First-principles data

rhombohedral CsGeBr3 was studied in r²SCAN, where its unit cell volume (hexagonal axes) equals 545.9 Å³, its number of formula units Z equals 3 and its volume per atom equals 36.40 Å³. CuSrCl4 [I4/mcm] was studied in SevenNet-0 (machine-learned potential), where its unit cell volume (Z = 4) equals 612.5 Å³. BiLaRa2O6 [R-3] was studied in GGA-PBEsol, where its cell volume V (hexagonal axes) equals 518.4 Å³, its number of atoms in the cell equals 30 and its volume per atom equals 17.28 Å³. Within r²SCAN, antiperovskite SnSc3C is found to have a unit cell volume of 92.99 Å³, a number of atoms in the cell of 5 and a volume per atom of 18.60 Å³. orthorhombic perovskite ZrSrO3 [Pnma] was studied in rigid-ion Morse (force field), where its unit-cell volume (Z = 4) equals 280.6 Å³. Within MACE-MPA-0 (machine-learned potential), NiFeB2 [Pmc2_1] is found to have a unit-cell volume (8 atoms) of 62.92 Å³. Within PET-OMat-S (machine-learned potential), Sc2AgZn [Cmcm] is found to have a unit cell volume of 313.5 Å³ and a number of formula units Z of 4. Co2P [I4/mmm] was studied in HSE, where its volume of the unit cell (Z = 2) equals 65.12 Å³. LuScPt2In [P4/mbm] was studied in r²SCAN, where its unit cell volume equals 398.4 Å³, its number of atoms in the cell equals 20 and its volume per atom equals 19.92 Å³. Within r²SCAN, CaIr2SiGe [I4mm] is found to have a unit-cell volume of 172.7 Å³ and a number of formula units Z of 2. ScAl7N8 [Cm] was studied in HSE, where its volume of the unit cell equals 346.6 Å³, its number of formula units Z equals 2 and its volume per atom equals 10.83 Å³. Within GGA-PBEsol, Al2ScLaO6 [Imm2] is found to have a unit cell volume (20 atoms) of 205.4 Å³. Within r2SCAN0, double perovskite WNiBa2O6 is found to have a unit cell volume of 519.6 Å³, a number of formula units Z of 4 and a volume per atom of 12.99 Å³. Within r2SCAN+rVV10, InHg2Yb [Fm-3m] is found to have a volume of the conventional unit cell of 367.8 Å³ and a number of atoms in the cell of 16. Within r²SCAN, La2Rh2Au [P4/mbm] is found to have a conventional cell volume (10 atoms) of 222.8 Å³. SnCaTl2O6 [R3] was studied in r²SCAN, where its unit cell volume (hexagonal axes) equals 414.3 Å³, its number of atoms in the cell equals 30 and its volume per atom equals 13.81 Å³.